crystal  space group  functional  result
CaIrN  P42/mmc  r2SCAN meta-GGA  Ir 5d electron count per atom (filled states) 7.7; mean energy of the filled iridium 5d states measured from the Fermi level -2.66 eV; N 2p electron count per atom (filled states) 4.3; mean energy of the filled nitrogen 2p states measured from the Fermi level -5.16 eV
Tl2MnPuCl8  P-1  r2SCAN+U  Tl 6s electron count per atom (filled states) 2.0; VBM-referenced center of mass of the occupied Tl 6s partial DOS -3.19 eV; Tl 6p electron count per atom (filled states) 0.7; Mn 3d electron count per atom (filled states) 5.2; VBM-referenced center of mass of the occupied Mn 3d partial DOS -2.98 eV; Pu 6d electron count per atom (filled states) 2.2
MnGaSe<sub>3</sub>  Pnma  r2SCAN meta-GGA  Mn 3d electron count per atom (filled states) 5.3; mean energy of the filled manganese 3d states measured from the Fermi level -3.49 eV; Ga 4s electron count per atom (filled states) 1.0; mean energy of the filled gallium 4s states measured from the Fermi level -7.74 eV; Ga 4p electron count per atom (filled states) 1.8; Se 4p electron count per atom (filled states) 4.6
Ti5GaSb3  P63/mcm  r2SCAN meta-GGA  Sb 5s electron count per atom (filled states) 1.5; mean energy of the filled antimony 5s states measured from the Fermi level -10.59 eV; Sb 5p electron count per atom (filled states) 3.6; mean energy of the filled antimony 5p states measured from the Fermi level -4.09 eV
Ba<sub>8</sub>Fe<sub>8</sub>O<sub>21</sub>  P1  r2SCAN+U  Ba 5p electron count per atom (filled states) 5.9; VBM-referenced center of mass of the occupied Ba 5p partial DOS -10.96 eV; Fe 3d electron count per atom (filled states) 5.7; VBM-referenced center of mass of the occupied Fe 3d partial DOS -5.45 eV; O 2p electron count per atom (filled states) 5.2; VBM-referenced center of mass of the occupied O 2p partial DOS -2.38 eV
LaY2Rh  Cmcm  r2SCAN meta-GGA  Rh 4d electron count per atom (filled states) 8.4; mean energy of the filled rhodium 4d states measured from the Fermi level -2.68 eV
C<sub>8</sub>H<sub>14</sub>Cl<sub>4</sub>O<sub>5</sub>Sn<sub>2</sub>  P-1  r2SCAN+rVV10  Sn 5s electron count per atom (filled states) 1.0; VBM-referenced center of mass of the occupied Sn 5s partial DOS -5.62 eV; Sn 5p electron count per atom (filled states) 1.3; VBM-referenced center of mass of the occupied Sn 5p partial DOS -3.74 eV; H 1s electron count per atom (filled states) 0.8; VBM-referenced center of mass of the occupied H 1s partial DOS -5.81 eV
Cs<sub>2</sub>OsCl<sub>5</sub>F  I4mm  r2SCAN+rVV10  F 2p electron count per atom (filled states) 5.5; VBM-referenced center of mass of the occupied F 2p partial DOS -5.27 eV